## Sc4Ru2CuSn in R-3m
DFT-r2SCAN results
density of states at the Fermi level with spin-orbit coupling: 0.54 per eV per atom

## Fe6RhIr in P4/mmm
DFT-r2SCAN results
density of states at the Fermi level with spin-orbit coupling: 0.33 per eV per atom
E_coh (SOC): 5.06 eV/atom

## La5Pt2Ge5 in C2/m
DFT-r2SCAN results
density of states at the Fermi level with spin-orbit coupling: 0.43 per eV per atom

## La2NiIrGa in P4/nmm
DFT-r2SCAN results
density of states at the Fermi level with spin-orbit coupling: 0.69 per eV per atom

## SrRh2Sn2 in P4/nmm
DFT-r2SCAN results
density of states at the Fermi level with spin-orbit coupling: 0.49 per eV per atom

## TiTa2O6 in P4_2/mnm
DFT-r2SCAN results
density of states at the Fermi level with spin-orbit coupling: 0.07 per eV per atom
E_coh (SOC): 7.12 eV/atom

## MgIr2Ga in P4/mmm
DFT-r2SCAN results
density of states at the Fermi level with spin-orbit coupling: 0.26 per eV per atom

## HfZrBiAs in P6_3mc
DFT-r2SCAN results
density of states at the Fermi level with spin-orbit coupling: 0.24 per eV per atom

## Ca2Pt8P in Amm2
DFT-r2SCAN results
density of states at the Fermi level with spin-orbit coupling: 0.43 per eV per atom
E_coh (SOC): 5.18 eV/atom

## Hf2Te3 in P2_1/m
r²SCAN+rVV10 results
density of states at the Fermi level with spin-orbit coupling: 0.20 per eV per atom

## SrPt3Zn2 in P6/mmm
DFT-r2SCAN results
density of states at the Fermi level with spin-orbit coupling: 0.34 per eV per atom

## Ca2BiO4 in Pbam
DFT-r2SCAN results
density of states at the Fermi level with spin-orbit coupling: 0.31 per eV per atom

## SrAu2Zn3 in C2/m
DFT-r2SCAN results
density of states at the Fermi level with spin-orbit coupling: 0.31 per eV per atom

## Zr6NiPb2 in P-62m
DFT-r2SCAN results
density of states at the Fermi level with spin-orbit coupling: 0.88 per eV per atom

## Mg6Ir3Zn in C2/m
DFT-r2SCAN results
density of states at the Fermi level with spin-orbit coupling: 0.38 per eV per atom
E_coh (SOC): 3.39 eV/atom

## BaPdPtGa in R3m
DFT-r2SCAN results
density of states at the Fermi level with spin-orbit coupling: 0.46 per eV per atom

## Hf4ZrRu5 in P4/mmm
DFT-r2SCAN results
density of states at the Fermi level with spin-orbit coupling: 0.18 per eV per atom
E_coh (SOC): 6.86 eV/atom

## Ta9NbSeS3 in P4mm
r²SCAN+rVV10 results
density of states at the Fermi level with spin-orbit coupling: 0.46 per eV per atom

## Ru2TaIn in P4/mmm
DFT-r2SCAN results
density of states at the Fermi level with spin-orbit coupling: 0.09 per eV per atom

## Tl3Bi2MnSe6 in C2/m
r²SCAN+rVV10 results
density of states at the Fermi level with spin-orbit coupling: 0.32 per eV per atom

## AlTa2Te4 in P2_1/c
r²SCAN+rVV10 results
density of states at the Fermi level with spin-orbit coupling: 0.41 per eV per atom

## Ba2CaPt4In3 in P-4m2
DFT-r2SCAN results
density of states at the Fermi level with spin-orbit coupling: 0.56 per eV per atom

## Y2PtAg in Pmc2_1
DFT-r2SCAN results
density of states at the Fermi level with spin-orbit coupling: 0.59 per eV per atom

## Pd3Pt7Cu2 in P2/m
DFT-r2SCAN results
density of states at the Fermi level with spin-orbit coupling: 1.29 per eV per atom